Simulation summary

Zn2WO4 in C2/c, W on Zn's site; r2SCAN with HSE06 band edges; (3+/2+) CTL below the CBM: 1.81 eV; (2+/1+) CTL below the CBM: 1.41 eV; (1+/0) CTL below the CBM: 1.31 eV
wolframite-type InVO4 in P2/c, Mg on In's site; r2SCAN with HSE06 band edges; (1+/1-) CTL below the CBM: 2.51 eV
tetragonal LaOF in P4/nmm, S on F's site; r2SCAN with HSE06 band edges; (3+/2+) CTL below the CBM: 6.30 eV; (2+/1+) CTL above the VBM: 1.08 eV; (2+/1+) CTL below the CBM: 5.29 eV; (1+/1-) CTL above the VBM: 1.96 eV; (1+/1-) CTL below the CBM: 4.41 eV
KSb in P21/c, Ge on Sb's site, site 4e at 0.32 0.6 0.29; DD-RSH-CAM; (1+/0) CTL below the CBM: 0.99 eV
AsCs₃S₄ in Pnma, N_{S}, 4c site (0.21, 0.25, 0.75); r2SCAN+rVV10 with HSE06 band edges; (2+/1+) CTL below the CBM: 3.23 eV; (1+/0) CTL above the VBM: 1.10 eV; (1+/0) CTL below the CBM: 2.37 eV
wurtzite OZn, La_{Zn}; r2SCAN with HSE06 band edges (remark: further charges may be stable); (1+/0) CTL below the CBM: 0.03 eV
BaN₂Zr in P4/nmm, Zrᵢ; r2SCAN with HSE06 band edges (remark: further charges may be stable); (1+/0) CTL below the CBM: 0.00 eV
LaTa3O9 in Pnma, interstitial O; r2SCAN with HSE06 band edges; (2+/1+) CTL below the CBM: 4.28 eV; (1+/0) CTL above the VBM: 1.10 eV; (1+/0) CTL below the CBM: 3.19 eV; (0/2-) CTL above the VBM: 1.56 eV; (0/2-) CTL below the CBM: 2.73 eV
Bi3SbTe6 in R-3m, Br on Te's site, site 3a at 0 0 0; HSE06 hybrid DFT (remark: further charges may be stable); (1+/0) CTL below the CBM: 0.00 eV
Ba₄O₁₉Sb₆ in I23, Nd_{Ba}; r2SCAN with HSE06 band edges (remark: further charges may be stable; 4f levels left out); (1+/0) CTL below the CBM: 0.05 eV
Ca₅N₆Si₂ in C2/m, Nᵢ; r2SCAN with HSE06 band edges (remark: further charges may be stable); (3+/1+) CTL below the CBM: 3.70 eV; (1+/0) CTL above the VBM: 0.76 eV; (1+/0) CTL below the CBM: 2.96 eV; (0/1-) CTL above the VBM: 1.62 eV; (0/1-) CTL below the CBM: 2.10 eV
BaO₁₀Sc₂Si₃ in P2₁/m, V_{Ba}; DD-RSH-CAM; (2+/1+) CTL below the CBM: 6.83 eV; (1-/2-) CTL above the VBM: 2.76 eV; (1-/2-) CTL below the CBM: 6.02 eV